compound	symmetry	theory	volume V after geometry optimisation with a machine-learned force field [Å³/atom]	formation energy ΔEf with structures relaxed and evaluated by a machine-learned interatomic potential [eV per atom]	MLIP energy above competing phases (MLIP-relaxed structures) [meV atom⁻¹]
Gd2MgO4	#62	the learned potential PET-OMATPES, at its own relaxed structure and not DFT's	12.51	-3.372	146